Calculated properties

* NpPuO4 (R-3m, #166): r²SCAN+U volume of the unit cell (hexagonal axes) 239.0 Å³, number of formula units Z 3
* CsAuHgTe2 (Cmme, #67): LDA unit cell volume 681.3 Å³, number of atoms in the cell 20, volume per atom 34.07 Å³
* CoNiSi2 (Pmm2, #25): SevenNet-l3i5 (machine-learned potential) volume of the conventional unit cell 45.39 Å³, number of formula units Z 1
* PdNiCu4Ga4 (P4mm, #99): PBEsol cell volume V (10 atoms) 129.7 Å³, volume per atom 12.97 Å³
* AuCuNi3Sn2 (Cm, #8): PET-OMat-S (machine-learned potential) unit cell volume 226.6 Å³, number of formula units Z 2
* AuCdSb (F-43m, #216): PET-OMat-S (machine-learned potential) conventional cell volume (Z = 4) 301.0 Å³
* La2As (I4/mmm, #139): PBEsol volume of the conventional unit cell (Z = 4) 330.8 Å³
* Li2S2 (I4/mcm, #140): r²SCANh volume of the unit cell 329.9 Å³, number of atoms in the cell 16, volume per atom 20.62 Å³
* Zr2MoAu (P4/mmm): TPSS cell volume V 76.24 Å³, number of formula units Z 1
* Hg4Zn2Se3Te3 (Pm, #6): PET-OMAD-S (machine-learned potential) volume of the conventional unit cell (Z = 1) 351.4 Å³
* SrThSb (P4/nmm, #129): r²SCAN+rVV10 conventional cell volume (Z = 2) 205.2 Å³
* Zr3C (P3m1, #156): r2SCAN unit cell volume (80 atoms) 1523 Å³
* Re (Fm-3m, #225): rev-vdW-DF2 unit cell volume (4 atoms) 59.42 Å³
* Li2Cr2Si2O11 (P1, #1): r2SCAN volume of the unit cell (Z = 1) 237.7 Å³, volume per atom 13.98 Å³
* 3C-SiC (F-43m, #216): PW91 unit cell volume 84.35 Å³, number of formula units Z 4
* Au3Mg4 (I4/mmm, #139): EAM (force field) (remark: doubtful: it relaxed to a cell whose proportions differ from the given one's by over 8%) cell volume V (14 atoms) 274.7 Å³